## Na3V(BO3)(PO4) (space group P2_1/m, monoclinic)
r2SCAN+U results
total magnetic moment per atom: 0.2 μB/atom